DFT results

When AlPS4 [I222] is calculated with r2SCAN and r2SCAN+rVV10, the largest linear electro-optic coefficient is 1.43 pm/V, the maximum n³r is 10.2 pm/V and the maximum n³r/ε with ε along the applied field is 2.17 pm/V.
We ran r2SCAN and r2SCAN+rVV10 on AgIn5Se4S4 [P-42m] and found that its largest linear electro-optic coefficient is 5.02 pm/V, its maximum n³r is 84.6 pm/V and its maximum n³r/ε with ε along the applied field is 8.17 pm/V.
We ran r2SCAN+rVV10 on BiAsS3 [Pnma] and found that its largest linear electro-optic coefficient is 0.00 pm/V, its maximum n³r is 0.00 pm/V and its maximum n³r/ε with ε along the applied field is 0.00 pm/V.
When Be4Si2O7(OH)2 [Cmc21] is calculated with r2SCAN, the largest linear electro-optic coefficient is 0.98 pm/V, the maximum n³r is 4.14 pm/V and the maximum n³r/ε with ε along the applied field is 0.77 pm/V.
We ran r2SCAN on LiCdPO4 [Pna2_1] and found that its largest linear electro-optic coefficient is 1.31 pm/V, its maximum n³r is 6.22 pm/V and its maximum n³r/ε with ε along the applied field is 0.55 pm/V.